According to HSE06 with spin-orbit coupling where it matters, at 300 K, Sc3MoN4 in P2/c (remark: without spin-orbit coupling) has a conduction-band DOS effective mass from HSE06 of 1.50 mₑ.